Gd₂O₁₁Ti₄ (C2/c, no. 15) by r2SCAN -> occupation n_2p per O atom 4.9, O 2p-band center vs. VBM (occupied states) -1.94 eV
La₂Mn₃O₉Sr (P-3c1, no. 165) by r²SCAN+U -> occupation n_5d per La atom 1.1, occupied La 5d band centre relative to EF -4.15 eV, occupation n_4f per La atom 0.2, occupied La 4f band centre relative to EF -3.25 eV, occupation n_3d per Mn atom 4.9, occupied Mn 3d band centre relative to EF -4.52 eV
B₆BrCs₃H₁₂Se₄ (P6₃mc, no. 186) by r2SCAN -> occupation n_5p per Cs atom 6.0, Cs 5p-band center vs. VBM (occupied states) -7.14 eV, occupation n_2p per B atom 2.6, occupation n_1s per H atom 1.0, H 1s-band center vs. VBM (occupied states) -3.63 eV, occupation n_4p per Se atom 4.1
B₂Co₅GaNb₂ (P4/mbm, no. 127) by r2SCAN -> occupation n_4p per Ga atom 2.5, occupied Ga 4p band centre relative to EF -3.93 eV, occupation n_2p per B atom 2.7, occupied B 2p band centre relative to EF -4.53 eV
CrGe₂Ti₂ (P4/mbm, no. 127) by r2SCAN -> occupation n_4p per Ge atom 3.1, occupied Ge 4p band centre relative to EF -3.57 eV
BiClPo (P3m1, no. 156) by r²SCAN+rVV10 -> occupation n_6s per Bi atom 2.0, Bi 6s-band center vs. VBM (occupied states) -10.17 eV, occupation n_6p per Bi atom 2.5, occupation n_6p per Po atom 4.1, Po 6p-band center vs. VBM (occupied states) -1.77 eV, occupation n_3p per Cl atom 5.5
CsK2CeBr8 (P2/m) by r²SCAN+rVV10 -> occupation n_4p per Br atom 5.4, occupied Br 4p band centre relative to EF -2.47 eV
B₆EuFe₂ (Immm, no. 71) by r2SCAN -> occupation n_5d per Eu atom 1.9, occupied Eu 5d band centre relative to EF -4.69 eV, occupation n_4f per Eu atom 6.7, occupied Eu 4f band centre relative to EF -0.49 eV, occupation n_3d per Fe atom 6.7, occupied Fe 3d band centre relative to EF -2.97 eV
CrNTi (P4/nmm, no. 129) by r2SCAN -> occupation n_3d per Cr atom 5.0, occupied Cr 3d band centre relative to EF -2.58 eV, occupation n_3d per Ti atom 2.5, occupied Ti 3d band centre relative to EF -3.74 eV, occupation n_2p per N atom 4.2, occupied N 2p band centre relative to EF -5.79 eV
CeRbS₂ (R-3m, no. 166) by r²SCAN+rVV10 -> occupation n_4p per Rb atom 6.0, Rb 4p-band center vs. VBM (occupied states) -11.81 eV, occupation n_5d per Ce atom 1.7, occupation n_4f per Ce atom 1.2, Ce 4f-band center vs. VBM (occupied states) -0.33 eV, occupation n_3p per S atom 4.8
AsNiSe (P2₁/c, no. 14) by r2SCAN -> occupation n_4p per Se atom 4.4, occupied Se 4p band centre relative to EF -4.35 eV
Y8P3Te4Se (R-3m) by r²SCAN+rVV10 -> occupation n_4d per Y atom 2.1, occupation n_3p per P atom 3.9, occupied P 3p band centre relative to EF -3.48 eV, occupation n_5s per Te atom 1.6, occupied Te 5s band centre relative to EF -12.39 eV, occupation n_5p per Te atom 4.6